C14H16Cl2N2O6 (P-1) was studied in rVV10 (remark: doubtful), where its directionally averaged hole effective mass (harmonic mean) equals 4.399 m_0.